Simulation summary

| Formula | Symmetry | Theory | Result |
|---|---|---|---|
| rhombohedral Mg₇Mn₃V₃O₁₃ | R3, rhombohedral | r2SCAN | shear modulus of elasticity 106 GPa; Young's modulus 263 GPa |
| CuGa5O8 | F-43m | r2SCAN | shear modulus of elasticity 64.7 GPa; Young's modulus 174 GPa; Poisson's coefficient ν 0.35; mass density 6.22 g/cm3; bulk modulus 188 GPa; universal anisotropic index 0.20 |
| hexagonal MnSn | P6₃/mmc, hexagonal | r2SCAN | shear modulus of elasticity 30.4 GPa; Young's modulus 79.2 GPa; Poisson's coefficient ν 0.30; mass density 6.94 g/cm3; bulk modulus 65.9 GPa; universal anisotropic index 3.2 |
| tetragonal ScHf₂Al₂ | P4/mbm, tetragonal | r2SCAN | shear modulus of elasticity 72.0 GPa; Young's modulus 176 GPa; Poisson's coefficient ν 0.23; mass density 7.53 g/cm3; bulk modulus 107 GPa; universal anisotropic index 0.75 |
| Sr3Ga2Ge4 | C2/m | r2SCAN | shear modulus of elasticity 32.7 GPa; Young's modulus 80.4 GPa; Poisson's coefficient ν 0.23; mass density 5.20 g/cm3; bulk modulus 48.8 GPa; universal anisotropic index 0.47 |
| rhombohedral Co₁₀Ge₃O₁₆ | R3̄m, rhombohedral | r2SCAN+U | shear modulus of elasticity 78.6 GPa; Young's modulus 206 GPa; Poisson's coefficient ν 0.31; mass density 5.94 g/cm3; bulk modulus 182 GPa; universal anisotropic index 0.04 |
| rhombohedral Ti₂VMo₂ | R3̄m, rhombohedral | r2SCAN | shear modulus of elasticity 48.9 GPa; Young's modulus 134 GPa; Poisson's coefficient ν 0.37; mass density 7.30 g/cm3; bulk modulus 170 GPa; universal anisotropic index 1.1 |
| Pd2Te3 | P-3m1 | r2SCAN+rVV10 | shear modulus of elasticity 28.3 GPa; Young's modulus 75.5 GPa; Poisson's coefficient ν 0.34; mass density 8.52 g/cm3; bulk modulus 74.6 GPa; universal anisotropic index 0.65 |